According to HSE06 + SOC, electrons in K2NaInAs2 (space group Ibam) has a thermopower S with 1e+18 carriers/cm³ at 900 K of -407 uV/K, a thermopower S with 1e+19 carriers/cm³ at 900 K of -221 uV/K and a thermopower S with 1e+20 carriers/cm³ at 900 K of -111 uV/K.
According to r2SCAN + SOC, valence-band holes in RuGa3 intermetallic (space group #136) (remark: The undoped crystal's own electrons and holes change the coefficient by 10 μV/K or more up to 10¹⁸ per cm³ at 600 K and up to 10¹⁹ at 900 K, and the second set's often at heavier doping and lower temperature too. Those values hang on the gap, and on giving electrons and holes the same relaxation time. HSE06 gives these bands a gap of 0.80 eV) has a thermopower S with 1e+18 carriers/cm³ at 900 K of 255 uV/K, a thermopower S with 1e+19 carriers/cm³ at 900 K of 350 uV/K, a thermopower S with 1e+20 carriers/cm³ at 900 K of 272 uV/K and a thermopower S with 1e+21 carriers/cm³ at 900 K of 130 uV/K.